{"formula": "Hf2Ti3N5", "sg": "No. 139", "xc": "PET-MAD-S 1.6 (machine-learned potential)", "conventional cell volume [Å³]": 210.1, "number of formula units Z": 2}
{"formula": "CaIrCoSi2", "sg": "I-4m2", "xc": "AM05", "conventional cell volume (Z = 2) [Å³]": 155.4, "volume per atom [Å³]": 15.54}
{"formula": "Ti2NbC3", "sg": "No. 164", "xc": "r²SCAN", "conventional cell volume [Å³]": 63.12, "number of formula units Z": 1}
{"formula": "Na2Be2O3", "sg": "No. 199", "xc": "r²SCAN", "conventional cell volume [Å³]": 338.8, "number of formula units Z": 4}
{"formula": "CaLaCo4As4", "sg": "No. 123", "xc": "r²SCAN", "conventional cell volume [Å³]": 167.7, "number of atoms in the cell": 10, "volume per atom [Å³]": 16.77}
{"formula": "ordered Ba0.5Sr0.5TeO3", "sg": "No. 148", "xc": "GGA-PBEsol", "conventional cell volume (hexagonal axes) [Å³]": 571.5, "number of atoms in the cell": 30}
{"formula": "Tl2Te3 (dithallium tritelluride)", "sg": "No. 15", "xc": "r2SCAN+rVV10", "conventional cell volume [Å³]": 667.4, "number of formula units Z": 4, "volume per atom [Å³]": 33.37}
{"formula": "Sr2YN2", "sg": "R-3m", "xc": "r2SCAN+rVV10", "conventional cell volume (hexagonal axes) [Å³]": 333.4, "number of formula units Z": 3}
{"formula": "Li4Pr3Ge4", "sg": "No. 71", "xc": "r²SCAN", "conventional cell volume [Å³]": 455.2, "number of atoms in the cell": 22}
{"formula": "Ni15O16", "sg": "No. 2", "xc": "r²SCAN", "conventional cell volume [Å³]": 283.3, "number of atoms in the cell": 31}
{"formula": "VSb3Rh12", "sg": "No. 229", "xc": "PET-OMAD-S (machine-learned potential)", "conventional cell volume (Z = 2) [Å³]": 463.6}
{"formula": "GaAs (gallium arsenide)", "xc": "PW91", "conventional cell volume (Z = 4) [Å³]": 191.1, "volume per atom [Å³]": 23.89}
{"formula": "BaGa2Se4", "sg": "P4/nbm", "xc": "GGA-PBE", "conventional cell volume (Z = 2) [Å³]": 419.3}
{"formula": "In4N3P", "sg": "No. 215", "xc": "GGA-PBEsol", "conventional cell volume (Z = 1) [Å³]": 141.4, "volume per atom [Å³]": 17.67}
{"formula": "LaCuO3", "sg": "No. 221", "xc": "MS-PBEl", "conventional cell volume (Z = 1) [Å³]": 57.63}
{"formula": "rock salt calcium selenide", "xc": "r²SCAN", "conventional cell volume [Å³]": 209.9, "number of formula units Z": 4, "volume per atom [Å³]": 26.24}